Within PBEsol, RhAl3 (#129) is found to have a unit cell volume of 119.5 Å³ and a number of formula units Z of 2.

Pd (R-3m) was studied in PBEsol, where its unit cell volume (hexagonal axes) equals 131.3 Å³ and its number of atoms in the cell equals 9.

Within PBE, BaY2Au3Si3 (#187) is found to have a unit cell volume (9 atoms) of 206.2 Å³.

Within r²SCAN+rVV10, Cs2KIrI6 (#225) is found to have a unit cell volume of 1678 Å³ and a number of atoms in the cell of 40.

Within r2SCAN, ordered GaP0.6Sb0.4 (#160) is found to have a unit cell volume (hexagonal axes) of 706.5 Å³, a number of atoms in the cell of 30 and a volume per atom of 23.55 Å³.

Within revPBE, Zn2PbBi (Pm) is found to have a unit cell volume (Z = 1) of 100.4 Å³ and a volume per atom of 25.09 Å³.

Within r2SCAN, MnBeSb (#160) is found to have a unit cell volume (hexagonal axes, 9 atoms) of 157.1 Å³.

Within PBE+U, V2MnCoAs2 (#160) is found to have a unit cell volume (hexagonal axes, Z = 3) of 254.8 Å³.

Within r2SCAN, MoNi4P (Cmcm) is found to have a unit cell volume of 271.9 Å³ and a number of formula units Z of 4.

Ho2IrGe (#11) was studied in r2SCAN, where its unit cell volume (8 atoms) equals 175.0 Å³.

Within PET-OMAD-S (machine-learned potential), ordered AlSb0.5P0.5 (#166) is found to have a unit cell volume (hexagonal axes) of 229.8 Å³, a number of atoms in the cell of 12 and a volume per atom of 19.15 Å³.

Within r2SCAN, LaCuZnGa2 (I-4m2) is found to have a unit cell volume (10 atoms) of 189.3 Å³.

SnPtTe4 (#74) was studied in PET-MAD-S 1.6 (machine-learned potential), where its unit cell volume equals 758.5 Å³ and its number of formula units Z equals 4.

Within SevenNet-l3i5 (machine-learned potential), KBiNb2O6 (Amm2) is found to have a unit cell volume of 275.7 Å³, a number of atoms in the cell of 20 and a volume per atom of 13.79 Å³.

Within SevenNet-l3i5 (machine-learned potential), Ni2CuAl5 (#44) is found to have a unit cell volume (16 atoms) of 214.0 Å³.

Within PBEsol, LiAg2Al (#225) is found to have a unit cell volume (16 atoms) of 242.7 Å³.

Within PET-MAD-S 1.6 (machine-learned potential), Ti2TaNbC4 (#99) is found to have a unit cell volume (8 atoms) of 85.77 Å³.

Ti4Se3S (#5) was studied in r2SCAN, where its unit cell volume equals 264.4 Å³ and its number of formula units Z equals 2.

B2 RhGa (#221) was studied in r2SCAN, where its unit cell volume equals 27.08 Å³ and its number of formula units Z equals 1.

Within r²SCAN+SOC, Cs2InCl5 (#123) is found to have a unit cell volume (Z = 1) of 288.9 Å³.

VMo2Rh3 (Cmmm) was studied in r2SCAN, where its unit cell volume equals 339.4 Å³ and its number of atoms in the cell equals 24.

Within PBE, Mo3SiC4 (#215) is found to have a unit cell volume (Z = 1) of 98.70 Å³.

PuSi (#216) was studied in GAM (remark: not the ground state), where its unit cell volume (8 atoms) equals 291.0 Å³.

Within HSE06, Ta2W (#123) is found to have a unit cell volume of 103.3 Å³ and a number of formula units Z of 2.

Within PET-MAD-S 1.6 (machine-learned potential), Ba2MgCrO6 (Fm-3m) is found to have a unit cell volume (Z = 4) of 498.1 Å³.

Within PBE, cristobalite-type BPO4 (I-4) is found to have a unit cell volume (Z = 2) of 132.3 Å³ and a volume per atom of 11.02 Å³.

Within PET-OMAD-S (machine-learned potential), TlHfS2Cl (#11) is found to have a unit cell volume of 255.0 Å³ and a number of formula units Z of 2.

TcIr3 (#221) was studied in r2SCAN, where its unit cell volume equals 56.56 Å³ and its number of atoms in the cell equals 4.

Within PBE+D3(BJ), ScB2As3 (#164) is found to have a unit cell volume of 188.1 Å³, a number of atoms in the cell of 12 and a volume per atom of 15.68 Å³.

HfNiCu (#107) was studied in r2SCAN, where its unit cell volume (6 atoms) equals 86.16 Å³.

Within r²SCAN+U, MnMo5O12 (#2) is found to have a unit cell volume of 408.2 Å³, a number of atoms in the cell of 36 and a volume per atom of 11.34 Å³.

TcRu3 (#59) was studied in r2SCAN, where its unit cell volume equals 109.1 Å³ and its number of formula units Z equals 2.